First-principles data

LiAg7Ge4Se4S8 (space group P1); r2SCANh; total magnetic moment: 0.00 μB/formula unit
Hf$_{2}$ZrCrN$_{4}$ (space group No. 47); r2SCAN+rVV10 (remark: another spin order may be lower); total magnetic moment: 2.91 μB/formula unit
Ni$_{2}$SnPbO$_{6}$ (space group No. 146); DFT (PBEsol) (remark: other calculations of this phase find no net moment); total magnetic moment: 3.95 μB/formula unit
PdCo$_{2}$Si$_{3}$ (space group No. 99); DFT-LDA; total magnetic moment: 0.08 μB/formula unit
VSiO(PO4)2 (space group P4/ncc); r2SCAN+U; total magnetic moment: 0.00 μB/formula unit
SmSF (space group No. 129); r2SCAN+SOC (remark: other calculations of this phase find no net moment); total magnetic moment: 4.98 μB/formula unit
Heusler Mn2VAl (space group Fm-3m); r2SCAN meta-GGA; total magnetic moment: 4.2 μB/formula unit
CeAg2P2 (space group P4/nmm); revPBE (remark: another spin order may be lower); total magnetic moment: 0.86 μB/formula unit
TmAuGe (space group No. 186); HISS (remark: other calculations of this phase find no net moment); total magnetic moment: 2.00 μB/formula unit
Ta3BN (space group Pnma); r2SCAN meta-GGA; total magnetic moment: 0.00 μB/formula unit
AlNi$_{7}$ (space group No. 10); BEEF-vdW (remark: another spin order may be lower); total magnetic moment: 2.90 μB/formula unit
CuReO4 (space group Fd-3m); r2SCAN+U+rVV10; total magnetic moment: 0.00 μB/formula unit
Sr2RuPbO6 (space group P4/mmm); HSE06 hybrid DFT (remark: another spin order may be lower); total magnetic moment: 2.18 μB/formula unit
KB$_{5}$C (space group No. 129); DFT (PBE); total magnetic moment: 0.00 μB/formula unit
HoIr$_{2}$BeSi (space group No. 107); DFT (PBE) (remark: 4f moments left out); total magnetic moment: 0.00 μB/formula unit
BiGeVO$_{6}$ (space group No. 149); r2SCAN+rVV10; total magnetic moment: 0.00 μB/formula unit
LiCr$_{2}$IO$_{6}$ (space group No. 146); r2SCAN meta-GGA (remark: another spin order may be lower); total magnetic moment: 6.0 μB/formula unit
LiMoO$_{2}$ (space group No. 216); r2SCAN meta-GGA; total magnetic moment: 0.00 μB/formula unit
L21 TaCo$_{2}$Al; WC; total magnetic moment: 1.99 μB/formula unit
boron trioxide-I; r2SCAN meta-GGA; total magnetic moment: 0.00 μB/formula unit
Ba$_{5}$Si$_{8}$O$_{21}$ (space group No. 9); r2SCAN meta-GGA; total magnetic moment: 0.00 μB/formula unit
Li$_{2}$BeSe$_{2}$ (space group No. 10); r2SCAN+rVV10; total magnetic moment: 0.00 μB/formula unit
YNb$_{2}$Pd$_{9}$ (space group No. 139); r2SCAN meta-GGA; total magnetic moment: 0.00 μB/formula unit
Ag2HgSI2 (space group Cmc21); r2SCAN meta-GGA; total magnetic moment: 0.00 μB/formula unit
Pt$_{3}$Ni$_{2}$Au (space group No. 123); DFT (PBEsol); total magnetic moment: 2.20 μB/formula unit
ReMnGe$_{2}$ (space group No. 12); r2SCAN meta-GGA; total magnetic moment: 0.00 μB/formula unit
Co$_{3}$MoN$_{4}$ (space group No. 215); DFT (PBEsol); total magnetic moment: 0.00 μB/formula unit
Ag16Cd7TiSi8O32 (space group P1); r2SCAN meta-GGA; total magnetic moment: 0.00 μB/formula unit
Sr$_{2}$FeRhO$_{6}$ (space group No. 139); r2SCAN+U; total magnetic moment: 0.00 μB/formula unit
V$_{6}$GaAl$_{5}$ (space group No. 71); r2SCAN meta-GGA; total magnetic moment: 0.00 μB/formula unit
B2 FeCo (space group No. 221); r2SCAN meta-GGA; total magnetic moment: 4.82 μB/formula unit
Li10ZnP4 (space group P-43m); r2SCAN meta-GGA; total magnetic moment: 0.00 μB/formula unit